We ran r2SCAN+rVV10 with HSE06 band edges on a magnesium-on-indium substitution in beta-NaFeO2-type LiInSe2 and found that its emission width at 300 K (electron capture at charge 0) is 0.36 eV.

When orthorhombic MgGe2Se3 (Immm) is calculated with HSE06+SOC, the undoped Seebeck coefficient (600 K) is -60 μV/K and the undoped Seebeck coefficient (900 K) is -47 μV/K.

We ran r2SCAN meta-GGA on monoclinic CaBiTe2Br (C2/m) and found that its formation energy is -1.17 eV/atom.

When hexagonal Ti6SnBi2 (P-62m) is calculated with r2SCAN meta-GGA, the field gradient Vzz (Sn) is -10.2 ×10²¹ V/m², the field gradient's asymmetry (Sn) is 0.00, the field gradient Vzz (Bi) is 14.5 ×10²¹ V/m², the field gradient's asymmetry (Bi) is 0.00, the quadrupole coupling size (Bi) is 148 MHz and the highest NQR line (Bi) is 24.7 MHz.

We ran r2SCAN meta-GGA on rhombohedral Li2PbTeO6 (R3) and found that its volume is 10.9 Å³/atom.

We ran r2SCAN meta-GGA on orthorhombic CaSc5Pd6 (Cmmm) and found that its width of hyperbolic range is 0.00 eV and its mean interband ε2 from 800 to 2500 nm is 17.

When monoclinic KLiPuCl5 (C2/c) is calculated with r2SCAN+rVV10, the theoretical band gap is 1.07 eV.

When monoclinic Ba3Ce2PaP6 (C2/m) is calculated with r2SCAN+rVV10, the states at Fermi level with spin-orbit coupling is 0.89 per eV per atom.

We ran r2SCAN meta-GGA on NaBiHgF6 (P3) and found that its formation energy is -2.39 eV/atom.

When I41/amd Mg2NF(100) on C2/m MnPS3(001) is calculated with r2SCAN+rVV10 with HSE06 band edges, the valence offset (film less substrate) is 1.58 eV and the conduction offset (film less substrate) is 2.27 eV.

When cubic LiAgPo (F-43m) is calculated with r2SCAN+rVV10, the nearest neighbours (Ag–Po) is 2.92 Å and the nearest neighbours (Li–Po) is 2.92 Å.

When monoclinic C17H13CuN3O6 (C2) is calculated with r2SCAN+rVV10, the energy above hull is 274 meV/atom, the cohesive energy is 5.18 eV/atom and the density is 1.85 g/cm³.

When I-Cu2MoS4 (I-42m) (at 600 K) is calculated with r2SCAN+rVV10, the frequency below which heat is carried (50%) is 54 cm-1 and the frequency below which heat is carried (90%) is 128 cm-1.

We ran r2SCAN meta-GGA on B4CO4 (I-4) and found that its mean electron effective mass is 0.54 m_e.

We ran r2SCAN meta-GGA on orthorhombic Ni2RhB (Cmcm) and found that its interband ε2 (3 eV) is 11 and its interband ε2 (5 eV) is 6.7.

When orthorhombic K3ScP2 (Ibam) (at 300 K) is calculated with r2SCAN+rVV10, the lattice thermal conductivity within one 100 nm grain (a) is 0.84 W/(m K), the lattice thermal conductivity within one 100 nm grain (b) is 0.97 W/(m K) and the lattice thermal conductivity within one 100 nm grain (c) is 1.6 W/(m K).